At the r2SCAN+rVV10 shifted to the HSE06 gap level, orthorhombic K₄TlBr₅ in Immm, orthorhombic shows a direct-transition absorption onset at α = 1 × 10⁴ cm⁻¹ of 4.47 eV, a computed offset of the absorption onset above the band gap of 0.04 eV, a direct-transition absorption onset at α = 10 × 10⁴ cm⁻¹ of 4.50 eV, an α_direct at λ = 589 nm of 0.00 per μm and a η_max of an ideal 0.5 μm thick solar cell (direct transitions only) of 0.0 %. According to r2SCAN shifted to the HSE06 gap, monoclinic PmO(OH) in P2₁/m, monoclinic (remark: 4f levels left out) has a direct-transition absorption onset at α = 1 × 10⁴ cm⁻¹ of 5.92 eV, a computed offset of the absorption onset above the band gap of 0.50 eV, a direct-transition absorption onset at α = 10 × 10⁴ cm⁻¹ of 6.24 eV, an α_direct at λ = 589 nm of 0.00 per μm and a η_max of an ideal 0.5 μm thick solar cell (direct transitions only) of 0.0 %. According to r2SCAN+rVV10 shifted to the HSE06 gap, triclinic C₁₈H₃₀Br₂N₆O₈ in P-1, triclinic has a direct-transition absorption onset at α = 1 × 10⁴ cm⁻¹ of 2.95 eV, a computed offset of the absorption onset above the band gap of 0.00 eV, a direct-transition absorption onset at α = 10 × 10⁴ cm⁻¹ of 3.02 eV, an α_direct at λ = 589 nm of 0.00 per μm and a η_max of an ideal 0.5 μm thick solar cell (direct transitions only) of 5.0 %. According to r2SCAN+rVV10 shifted to the HSE06 gap, BeGeBr4 in Cmcm has a direct-transition absorption onset at α = 1 × 10⁴ cm⁻¹ of 4.03 eV, a computed offset of the absorption onset above the band gap of 0.03 eV, a direct-transition absorption onset at α = 10 × 10⁴ cm⁻¹ of 4.08 eV, an α_direct at λ = 589 nm of 0.00 per μm and a η_max of an ideal 0.5 μm thick solar cell (direct transitions only) of 0.0 %. At the r2SCAN shifted to the HSE06 gap level, rhombohedral BaCa₂(AsO₄)₂ in R-3, rhombohedral shows a direct-transition absorption onset at α = 1 × 10⁴ cm⁻¹ of 6.13 eV, a computed offset of the absorption onset above the band gap of 0.14 eV, a direct-transition absorption onset at α = 10 × 10⁴ cm⁻¹ of 6.81 eV, an α_direct at λ = 589 nm of 0.00 per μm and a η_max of an ideal 0.5 μm thick solar cell (direct transitions only) of 0.0 %. At the r2SCAN+rVV10 shifted to the HSE06 gap level, trigonal ZnHfCl₆ in P-31c, trigonal shows a direct-transition absorption onset at α = 1 × 10⁴ cm⁻¹ of 5.16 eV, a computed offset of the absorption onset above the band gap of 0.05 eV, a direct-transition absorption onset at α = 10 × 10⁴ cm⁻¹ of 5.32 eV, an α_direct at λ = 589 nm of 0.00 per μm and a η_max of an ideal 0.5 μm thick solar cell (direct transitions only) of 0.0 %. According to r2SCAN+rVV10 shifted to the HSE06 gap, triclinic C₁₂H₈O₃ in P-1, triclinic has a direct-transition absorption onset at α = 1 × 10⁴ cm⁻¹ of 3.56 eV, a computed offset of the absorption onset above the band gap of 0.06 eV, a direct-transition absorption onset at α = 10 × 10⁴ cm⁻¹ of 3.79 eV, an α_direct at λ = 589 nm of 0.00 per μm and a η_max of an ideal 0.5 μm thick solar cell (direct transitions only) of 1.0 %. According to r2SCAN shifted to the HSE06 gap+SOC, tetragonal FrReF₈ in P4/nmm, tetragonal has a direct-transition absorption onset at α = 1 × 10⁴ cm⁻¹ of 4.07 eV, a computed offset of the absorption onset above the band gap of 0.41 eV, a direct-transition absorption onset at α = 10 × 10⁴ cm⁻¹ of 4.80 eV, an α_direct at λ = 589 nm of 0.00 per μm and a η_max of an ideal 0.5 μm thick solar cell (direct transitions only) of 0.1 %. At the r2SCAN shifted to the HSE06 gap level, orthorhombic NaGdTi₂O₆ in Pmn2₁, orthorhombic shows a direct-transition absorption onset at α = 1 × 10⁴ cm⁻¹ of 4.11 eV, a computed offset of the absorption onset above the band gap of 0.12 eV, a direct-transition absorption onset at α = 10 × 10⁴ cm⁻¹ of 4.44 eV, an α_direct at λ = 589 nm of 0.00 per μm and a η_max of an ideal 0.5 μm thick solar cell (direct transitions only) of 0.0 %. According to r2SCAN+U shifted to the HSE06 gap, tetragonal K₃ZnNi₂F₉ in P4/mmm, tetragonal has a direct-transition absorption onset at α = 1 × 10⁴ cm⁻¹ of 6.72 eV, a computed offset of the absorption onset above the band gap of 0.41 eV, a direct-transition absorption onset at α = 10 × 10⁴ cm⁻¹ of 6.96 eV, an α_direct at λ = 589 nm of 0.00 per μm and a η_max of an ideal 0.5 μm thick solar cell (direct transitions only) of 0.0 %. According to r2SCAN+U+rVV10 shifted to the HSE06 gap, Rb3Mn2GeCl9 in P-3m1 has a direct-transition absorption onset at α = 1 × 10⁴ cm⁻¹ of 4.15 eV, a computed offset of the absorption onset above the band gap of 0.36 eV, a direct-transition absorption onset at α = 10 × 10⁴ cm⁻¹ of 4.27 eV, an α_direct at λ = 589 nm of 0.00 per μm and a η_max of an ideal 0.5 μm thick solar cell (direct transitions only) of 0.0 %. According to r2SCAN shifted to the HSE06 gap, RbSrAlF6 in Imma has a direct-transition absorption onset at α = 1 × 10⁴ cm⁻¹ of 9.08 eV, a computed offset of the absorption onset above the band gap of 0.16 eV, a direct-transition absorption onset at α = 10 × 10⁴ cm⁻¹ of 10.00 eV, an α_direct at λ = 589 nm of 0.00 per μm and a η_max of an ideal 0.5 μm thick solar cell (direct transitions only) of 0.0 %.